First-principles data

the scandium rhodium boride ScRh3B [#221] was studied in linear response in r2SCAN, where its electron-phonon coupling strength equals 0.32. Gd1 I3 O9 [#14] was studied in r2SCAN meta-GGA, where its average QTAIM charge of Gd equals 2.32 e, its average QTAIM charge of I equals 2.71 e and its average QTAIM charge of O equals -1.16 e.